{"compound": "orthorhombic Ta-V-Pt compound TaV2Pt", "space_group": "Ama2, No. 40", "method": "r²SCAN", "volume per atom [Å³ per atom]": 15.1}
{"compound": "tetragonal Mg-Zr-Au compound MgZr4Au5", "space_group": "P4/mmm, No. 123", "method": "r²SCAN", "average QTAIM atomic volume of Mg [Å^3]": 5.7, "average QTAIM atomic volume of Zr [Å^3]": 14.9, "average QTAIM atomic volume of Au [Å^3]": 25.6}
{"compound": "orthorhombic Fe-Pt-Au compound Fe2PtAu", "space_group": "Pmmm, No. 47", "method": "r²SCAN", "K0 [GPa]": 179}
{"compound": "monoclinic strontium zirconium oxide (Sr2Zr3O8)", "space_group": "C2/m, No. 12", "method": "evGW@r²SCAN", "theoretical band gap [eV]": 6.68}
{"compound": "tetragonal zirconium aluminum selenide (ZrAlSe)", "space_group": "P4/nmm, No. 129", "method": "HSE06", "remark": "without LO-TO splitting", "highest phonon wavenumber at q = 0 (without LO–TO splitting) [cm⁻¹]": 384}
{"compound": "C6H13NO4", "space_group": "P2/c", "method": "r²SCAN+rVV10", "effective hole mass parallel to b [m₀]": 1.6, "hole effective mass at 29° from [101] [m₀]": 8.1}
{"compound": "rhombohedral C18H6Ca3O12", "space_group": "R-3, No. 148", "method": "r²SCAN+rVV10", "inverse volume compressibility [GPa]": 28.3}
{"compound": "monoclinic calcium tungsten oxide (CaW2O6)", "space_group": "C2/m, No. 12", "system": "T = 600 K", "method": "r²SCAN+U", "κph [W/(m K)]": 3.1, "isotopically pure lattice thermal conductivity [W/(m K)]": 3.1, "phonon thermal conductivity κph in grains of size 100 nm [W/(m K)]": 2.6, "phonon thermal diffusivity Dph [mm²/s]": 1.1, "CV [MJ/(m³ K)]": 2.88, "heat-capacity-weighted anharmonic phonon linewidth as a percentage of frequency": 4.2}
{"compound": "Sr3MgPtO6", "space_group": "R-3c", "system": "Li on Mg's site", "method": "r²SCAN with HSE06 band edges", "remark": "further charges may be stable", "ZPL energy for electron capture by the 0 charge state [eV]": 3.51, "E_rel (e⁻ capture at q = 0) [eV]": 0.67, "average vibrational quantum for electron capture by a centre of charge 0 [meV]": 68, "lower-bound Huang-Rhys factor for capture of an electron by the defect with charge 0": 9.9, "classical electron capture barrier for charge state 0 [eV]": 3.00, "PL peak position for radiative electron capture by the 0 charge state [eV]": 2.84}
{"compound": "monoclinic gallium niobium oxide (GaNbO4)", "space_group": "C2/m, No. 12", "system": "H(i)", "method": "r²SCAN with HSE06 band edges", "remark": "further charges may be stable", "zero-phonon line (ZPL) for hole capture at q = -1 [eV]": 4.19, "reorganisation energy λ for hole capture by a centre of charge -1 [eV]": 2.75, "luminescence band maximum for radiative capture of a hole by the defect with charge -1 [eV]": 1.44, "photoluminescence linewidth at room temperature for recombination of a valence-band hole with the defect in charge state -1 [eV]": 1.01}
{"compound": "Li2PtPoO6", "space_group": "Pnn2", "method": "r²SCAN", "number of electrons in occupied 5d states per Pt atom": 7.5, "DOS-weighted average of E − E_VBM over occupied Pt 5d states [eV]": -3.95, "number of electrons in occupied 6p states per Po atom": 1.4, "DOS-weighted average of E − E_VBM over occupied Po 6p states [eV]": -5.47, "number of electrons in occupied 2p states per O atom": 5.0, "DOS-weighted average of E − E_VBM over occupied O 2p states [eV]": -3.20}
{"compound": "tetragonal Ni-Cu compound Ni4Cu", "space_group": "I4/m, No. 87", "method": "r²SCAN", "local magnetic moment on Ni [Bohr magnetons]": 0.72}
{"compound": "tetragonal GeSbZr", "space_group": "P4/nmm, No. 129", "method": "r²SCAN", "DOS(EF) [per eV per atom]": 0.32}
{"compound": "tetragonal Ca-Ag-Zn-Al compound Ca2Ag4Zn3Al", "space_group": "P-4m2, No. 115", "method": "r²SCAN", "ε1 at 633 nm": -19, "imaginary part of the dielectric function at 633 nm": 8.5}
{"compound": "Cs2H4AsP", "space_group": "Imm2", "method": "r²SCAN", "volume per atom [Å³ per atom]": 23.3}
{"compound": "SrPdIn5", "space_group": "P4/mmm", "method": "r²SCAN", "worst-axis resistivity scaling figure of merit ρ0 × λ [×10⁻¹⁶ Ω m²]": 18.6}
{"compound": "cubic zirconium vanadium oxide (ZrV2O7)", "space_group": "Pa-3, No. 205", "system": "V 2p core level, reference: vanadium, in space group 229", "method": "r²SCAN", "binding energy EB (E_VBM = 0) [eV]": 514.42, "core-level binding energy shift [eV]": 2.32, "initial-state term of the binding energy shift ΔEB [eV]": 0.26, "core-hole screening contribution to the binding energy shift [eV]": 2.07}
{"compound": "rhombohedral barium nickel chromium oxide (BaNiCr2O8)", "space_group": "R-3, No. 148", "method": "r²SCAN+U", "abs(CQ) for Ni [MHz]": 0.309, "position of the highest-frequency peak in the nickel NQR spectrum [MHz]": 0.154, "chromium electric field gradient (Vzz) [×10²¹ V/m²]": 2.59, "η of the EFG at Cr": 0.00, "abs(CQ) for Cr [MHz]": 9.41, "position of the highest-frequency peak in the chromium NQR spectrum [MHz]": 4.70}
{"compound": "orthorhombic zirconium tin sulfide (ZrSnS3)", "space_group": "Pnma, No. 62", "method": "r²SCAN+rVV10", "rms displacement of Zr along the a axis at 298 K [Å]": 0.105, "root-mean-square displacement of zirconium atoms along b at 298 K [Å]": 0.087, "root-mean-square displacement of zirconium along the c axis at 298 K [Å]": 0.111, "rms displacement of Sn along the a axis at 298 K [Å]": 0.123, "root-mean-square displacement of tin atoms along b at 298 K [Å]": 0.112, "root-mean-square displacement of tin along the c axis at 298 K [Å]": 0.172}
{"compound": "Sr2CaPtO6", "space_group": "P21/c", "method": "r²SCAN", "stiffness matrix element C11 [GPa]": 178, "stiffness matrix element C12 [GPa]": 109, "stiffness matrix element C13 [GPa]": 85.7, "stiffness matrix element C22 [GPa]": 174, "stiffness matrix element C23 [GPa]": 72.0, "stiffness matrix element C33 [GPa]": 220}
{"compound": "tetragonal Sc-Bi compound Sc2Bi", "space_group": "P4/nmm, No. 129", "method": "r²SCAN", "Im ε_inter at ħω = 3 eV": 13, "Im ε_inter at ħω = 5 eV": 9.3}
{"compound": "rhombohedral hafnium niobium sulfide (Hf3NbS8)", "space_group": "R-3m, No. 166", "method": "HSE06", "magnitude of the largest Nb magnetic moment within atomic spheres [Bohr magnetons]": 0.56}
{"compound": "hexagonal cesium molybdenum bromide (Cs3Mo2Br9)", "space_group": "P63/mmc, No. 194", "method": "r²SCAN+U+rVV10", "rms atomic displacement of cesium per Cartesian direction at 298 K [Å]": 0.168, "rms atomic displacement of molybdenum per Cartesian direction at 298 K [Å]": 0.126, "rms atomic displacement of bromine per Cartesian direction at 298 K [Å]": 0.154}
{"compound": "orthorhombic STe2Y2", "space_group": "Ibam, No. 72", "method": "r²SCAN+rVV10", "rms displacement of S along the a axis at 298 K [Å]": 0.089, "root-mean-square displacement of sulfur atoms along b at 298 K [Å]": 0.157, "root-mean-square displacement of sulfur along the c axis at 298 K [Å]": 0.093}